| Crystal | Symmetry | Method | Remark | Result |
|---|---|---|---|---|
| B2 rubidium iodide | - | MACE-MPA-0 (machine-learned potential) | - | volume of the conventional unit cell 90.15 Å³; number of formula units Z 1 |
| 6H-cadmium iodide | P3m1 | rVV10 | - | unit-cell volume 329.0 Å³; number of atoms in the cell 9 |
| monoclinic Ga3In3P2Sb4 | Cm | PET-OMAD-S (machine-learned potential) | - | cell volume V 678.1 Å³; number of atoms in the cell 24 |
| orthorhombic CuAlSTe | Pmm2 | MACE-MPA-0 (machine-learned potential) | - | unit cell volume 92.81 Å³; number of atoms in the cell 4 |
| tetragonal Cd2Pb3 | I4/mmm | DFT (r2SCAN) | - | cell volume V 275.1 Å³; number of atoms in the cell 10; volume per atom 27.51 Å³ |
| TaNbO5 | Pm | DFT (PBE) | - | volume of the unit cell (7 atoms) 98.72 Å³ |
| tetragonal GdInO2 | P4/nmm | DFT (r2SCAN) | - | conventional cell volume 139.9 Å³; number of atoms in the cell 8 |
| KInCl3 | R3 | hybrid DFT (HSE06) | - | cell volume V (hexagonal axes, 30 atoms) 979.9 Å³ |
| hexagonal Ru3Ni3Ge2Si | P-62m | MACE-MPA-0 (machine-learned potential) | - | volume of the conventional unit cell (9 atoms) 114.5 Å³; volume per atom 12.72 Å³ |
| tetragonal LaFeAl2O6 | P4/mmm | DFT (r2SCAN) | not the ground state | unit cell volume 101.1 Å³; number of atoms in the cell 10; volume per atom 10.11 Å³ |
| Rh4GaAl3 | P4/mmm | DFT (r2SCAN) | - | unit-cell volume 106.2 Å³; number of atoms in the cell 8; volume per atom 13.27 Å³ |
| YIn2Ga2N5 | Immm | DFT (r2SCAN) | - | unit cell volume (20 atoms) 236.2 Å³ |
| δ2-molybdenum mononitride | - | DFT (LDA) | - | unit cell volume (Z = 2) 38.54 Å³ |
| tetragonal CsPbClF2 | I4mm | r2SCAN+rVV10 | - | cell volume 236.0 Å³; number of atoms in the cell 10 |
| orthorhombic SrZn2O3 | Immm | DFT (r2SCAN) | - | volume of the conventional unit cell 148.0 Å³; number of formula units Z 2 |
| SiTe | R3m | DFT (r2SCAN) | - | unit-cell volume (hexagonal axes) 152.6 Å³; number of formula units Z 3 |
| orthorhombic Mn2Ga6P | Cmm2 | DFT (r2SCAN) | - | unit cell volume (144 atoms) 2514 Å³; volume per atom 17.46 Å³ |
| trigonal In3AlNSb3 | P3m1 | MS-B86bl | - | cell volume V (8 atoms) 231.1 Å³ |
| tetragonal SnMgO2 | P4mm | optB88-vdW | - | volume of the unit cell (4 atoms) 70.95 Å³ |
| tetragonal trimanganese silicide (Mn3Si) | I4mm | DFT (r2SCAN) | - | unit cell volume 100.8 Å³; number of formula units Z 2; volume per atom 12.60 Å³ |
| monoclinic VNiSi | C2/m | r2SCAN+rVV10 | - | volume of the unit cell (Z = 4) 144.5 Å³ |
| C16H22Br6F2As2Sn | P-1 | rev-vdW-DF2 | doubtful: the cell isn't fully relaxed | unit cell volume (49 atoms) 678.2 Å³ |
| triclinic CsLaTeS | P1 | hybrid DFT (HSE06) | - | unit cell volume 459.2 Å³; number of formula units Z 3 |
| tetragonal Ti2VGe2 | P4/mbm | DFT (r2SCAN) | - | unit cell volume (Z = 2) 152.8 Å³ |
| orthorhombic Ba2SnTiO6 | Pmm2 | DFT (PBE) | - | conventional cell volume (10 atoms) 139.4 Å³; volume per atom 13.94 Å³ |
| rhombohedral AlSnS2 | R-3m | MACE-MPA-0 (machine-learned potential) | - | unit cell volume (hexagonal axes, Z = 3) 257.3 Å³ |
| InSn | C2/m | DFT (r2SCAN) | - | unit cell volume 107.6 Å³; number of atoms in the cell 4; volume per atom 26.90 Å³ |
| rock-salt ScN | Fm-3m | DFT (PBE) | - | cell volume V 91.50 Å³; number of formula units Z 4 |
| ZnY3N | Pmmm | DFT (PBEsol) | - | volume of the unit cell (5 atoms) 104.6 Å³ |
| monoclinic LaMoO4 | C2/c | DFT (r2SCAN) | - | volume of the conventional unit cell 330.0 Å³; number of atoms in the cell 24 |
| monoclinic Rb2TlInTe2 | Pm | hybrid DFT (HSE06) | - | unit cell volume (Z = 2) 518.9 Å³ |
| hexagonal BiInO2 | P6_3/mmc | r2SCAN+rVV10 | - | unit cell volume (Z = 2) 132.7 Å³ |